With DFT (r2SCAN), we obtain for ScRu2Ga (P4/mmm) a spontaneous magnetization of 0.069 T and a P(EF) of -23 %.

With HSE06 + spin-orbit coupling, we obtain for SbAsS3 (Pnma) an intrinsic carrier density at 900 K of 1.8e+15 cm⁻³.

With r²SCAN+rVV10 with HSE06 band edges, we obtain for antisite arsenic on the aluminum sublattice (As_Al) in Sr3AlAs3 (Cmce) (in the growth regime where the defect forms most readily) an energy of defect formation with the Fermi level at the gap centre of 1.45 eV.

Calculations on MnGeTeO6 (P-31c) with r²SCAN + spin-orbit coupling yield a magnetocrystalline anisotropy coefficient of -0.17 MJ/m³ and a magnetocrystalline energy of -0.11 meV per magnetic atom.